DFT results

Formula  Symmetry  Method  Largest shear thickness coupling k2 [%]  Largest clamped film e31f [C/m²]  Largest harvesting figure [GPa]
HP-bismuth trioxide  P31c  r²SCAN  9.8  1.42  5.7
SrCaZnP2  Cmc21  r²SCAN  17.8  1.38  11.6
bastnaesite cerium(III) carbonate fluoride  -  r2SCAN+U and HSE06  8.0  0.95  8.3
wurtzite-stannite Cu2MnSiSe4  -  r2SCAN and HSE06  0.4  0.18  0.39
BaNiIrO6  P312  r2SCAN+U and HSE06  1.0  0.36  0.94
ordered Ba0.5Sr0.5Ga2O4  Imm2  r²SCAN  7.3  0.85  6.7
ZnInAlTe3Se  P1  r2SCAN+rVV10 and r2SCAN  0.7  0.13  0.17
ZrP2Se6  R3  r2SCAN+rVV10 and r2SCAN  0.4  0.11  0.12